Simulation summary

| Crystal | Space group | Method | Remark | Result |
|---|---|---|---|---|
| TbCrTeO<sub>6</sub> | P-31c | r2SCAN+rVV10 | - | volume of the conventional unit cell (Z = 2) 220.3 Å³; volume per atom 12.24 Å³ |
| In<sub>6</sub>Te<sub>3</sub>SeS<sub>2</sub> | P1 | SevenNet-l3i5+D3(BJ) (machine-learned potential) | - | cell volume 351.5 Å³; number of atoms in the cell 12 |
| RaBaCoF<sub>6</sub> | I4mm | r2SCAN | - | unit cell volume 279.0 Å³; number of atoms in the cell 18; volume per atom 15.50 Å³ |
| ScBiFe<sub>2</sub>O<sub>6</sub> | R3 | PBEsol | - | cell volume (hexagonal axes, Z = 3) 341.4 Å³ |
| Na<sub>6</sub>S<sub>2</sub>HCl | C2 | PET-OMat-S (machine-learned potential) | - | unit-cell volume 523.3 Å³; number of atoms in the cell 20 |
| CdHgZn<sub>2</sub>S<sub>4</sub> | R3m | PBEsol | - | cell volume V (hexagonal axes) 528.0 Å³; number of formula units Z 3 |
| AuCu<sub>2</sub>Sn<sub>3</sub> | P-3m1 | LAK | - | cell volume (Z = 2) 257.6 Å³; volume per atom 21.47 Å³ |
| SrCaAg<sub>4</sub>Ge<sub>2</sub>S<sub>8</sub> | P222 | HSE06 | - | unit-cell volume 358.7 Å³; number of formula units Z 1 |
| RbPaIrO<sub>6</sub> | Imma | r2SCAN | - | unit cell volume 623.2 Å³; number of formula units Z 4; volume per atom 17.31 Å³ |
| La<sub>2</sub>IrSi | P2<sub>1</sub>/m | r2SCAN | - | volume of the unit cell 203.4 Å³; number of atoms in the cell 8; volume per atom 25.42 Å³ |
| Fe<sub>2</sub>NiAl<sub>3</sub> | P4/mmm | TM | - | cell volume (6 atoms) 69.00 Å³ |
| Cs2I3 | P-3m1 | r2SCAN+rVV10 | - | conventional cell volume 593.1 Å³; number of atoms in the cell 10; volume per atom 59.31 Å³ |
| FeRhPdNi | Pmmm | PBE | - | unit cell volume (Z = 1) 53.26 Å³; volume per atom 13.32 Å³ |
| Np(BF<sub>4</sub>)<sub>3</sub> | P6<sub>3</sub>/m | r2SCAN | - | conventional cell volume 416.0 Å³; number of formula units Z 2 |
| Ta<sub>2</sub>CAl | R-3m | PBEsol | - | unit cell volume (hexagonal axes) 173.2 Å³; number of atoms in the cell 12 |
| CdZn<sub>2</sub>O<sub>3</sub> | Imm2 | PET-OMAD-S (machine-learned potential) | - | volume of the conventional unit cell (12 atoms) 156.8 Å³ |
| tantalum triselenide (TaSe<sub>3</sub>) | P2<sub>1</sub>/m | r2SCAN+rVV10 | - | cell volume (Z = 4) 349.6 Å³; volume per atom 21.85 Å³ |
| UCoSb | F-43m | BEEF-vdW | doubtful | volume of the conventional unit cell 257.5 Å³; number of formula units Z 4; volume per atom 21.46 Å³ |
| Ba2VO4 | I4/mmm | rMS-RPBEl | - | conventional cell volume 218.8 Å³; number of formula units Z 2; volume per atom 15.63 Å³ |
| VNi<sub>2</sub> | C2/m | r2SCAN | - | conventional cell volume 66.79 Å³; number of atoms in the cell 6 |
| lonsdaleite-type tin | - | rVV10 | - | unit cell volume 149.7 Å³; number of atoms in the cell 4; volume per atom 37.41 Å³ |
| B4 magnesium sulfide | - | r2SCAN+D3(BJ)-ATM | - | unit cell volume 89.59 Å³; number of atoms in the cell 4 |
| Rb4Au2Te | I4/mmm | r2SCAN | - | unit cell volume (14 atoms) 589.8 Å³ |
| NiAgSn<sub>8</sub> | C222 | HSE06 | - | unit cell volume (20 atoms) 481.8 Å³ |
| Cs8AsPI2 | C2/m | LDA | - | cell volume V 1241 Å³; number of formula units Z 2 |
| VCo<sub>5</sub>Ni<sub>2</sub> | Pmmm | r2SCAN | - | cell volume (8 atoms) 87.60 Å³ |
| zirconium(IV) carbonate (Zr(CO<sub>3</sub>)<sub>2</sub>) | P4<sub>2</sub>/nmc | r2SCAN+rVV10 | - | volume of the unit cell (18 atoms) 226.6 Å³ |
| LaSi | Cmcm | r2SCAN | - | conventional cell volume 207.4 Å³; number of atoms in the cell 8; volume per atom 25.93 Å³ |
| La<sub>3</sub>Rh<sub>3</sub>Ga | Cmcm | r2SCAN | - | conventional cell volume 634.8 Å³; number of formula units Z 4 |
| OsC<sub>2</sub>O<sub>2</sub>I<sub>2</sub> | Pbca | r2SCAN+rVV10 | - | unit cell volume (56 atoms) 1335 Å³ |
| PbSn<sub>2</sub>ZnSe<sub>4</sub> | P2/m | PET-OMat-S (machine-learned potential) | - | unit-cell volume 210.8 Å³; number of atoms in the cell 8 |
| GaB<sub>2</sub>As<sub>3</sub> | Cmc2<sub>1</sub> | PET-MAD-S 1.6 (machine-learned potential) | - | conventional cell volume 389.3 Å³; number of atoms in the cell 24; volume per atom 16.22 Å³ |